DFT results

formula, space group, method, volume of the unit cell (9 atoms) [Å³]
Ge3Se2S4, P-1, PBE+D3(BJ), 182.9